At the DFT-PBE level, PdInSn (space group P3m1) shows a volume of the conventional unit cell of 66.33 Å³ and a number of formula units Z of 1.
According to DFT-r2SCAN, Rb2Tl2PoO6 (space group C2/m) has a volume of the conventional unit cell (22 atoms) of 409.9 Å³ and a volume per atom of 18.63 Å³.